crystal & space group & method & remark & result \\
\hline
Hf2Se5 & C2/m & r²SCAN+rVV10 & - & total magnetic moment per formula unit 0.00 μB \\
Mn$_{3}$PtSi$_{4}$ & R3, no. 146 & r2SCAN & the magnetic order is undecided & total spin moment 6.2 μB/formula unit \\
VRh$_{2}$Pt$_{4}$ & C2/m, no. 12 & r2SCAN & - & net magnetic moment 0.00 μB/formula unit \\
BaCd2Sb2 & P-3m1 & HSEsol & - & total magnetization per formula unit 0.00 μB \\
La$_{2}$Ni$_{9}$Sb & Cmmm, no. 65 & r2SCAN & the magnetic order is undecided & net magnetic moment 1.08 μB/formula unit \\
Ta$_{6}$PdSbSe & P4mm, no. 99 & rev-vdW-DF2 & - & net moment per formula unit 0.00 μB \\
ZrRuPtIn & F$\bar{4}$3m, no. 216 & r2SCAN & - & total magnetic moment 0.00 μB/formula unit \\
LiSc$_{2}$F$_{7}$ & I$\bar{4}$m2, no. 119 & r2SCAN & - & total magnetic moment 0.00 μB per formula unit \\
ScOs$_{4}$Al$_{8}$ & I4/mmm, no. 139 & r2SCAN & the magnetic order is undecided & net magnetic moment 0.57 μB per formula unit \\
CaRuP & P4/nmm, no. 129 & r2SCAN & - & total spin moment 0.00 μB/formula unit \\
LiLaSi$_{2}$S$_{6}$ & P1, no. 1 & r2SCAN & - & magnetic moment 0.00 μB/formula unit \\
V2AuAl4 & Cmcm & PBE & - & magnetic moment per formula unit 0.00 μB \\
Na$_{2}$MnS$_{3}$ & C2/m, no. 12 & r2SCAN & - & magnetic moment per formula unit 0.00 μB \\
baddeleyite-type NbON & P21/c & HSE06 & - & total magnetic moment 0.00 μB per formula unit \\
CuAuSn$_{2}$ & P$\bar{3}$m1, no. 164 & r2SCAN & - & total spin moment 0.00 μB per formula unit \\
Fe$_{3}$Au$_{5}$ & Cmmm, no. 65 & PBEsol & another spin order may be lower & total magnetic moment per formula unit 8.90 μB \\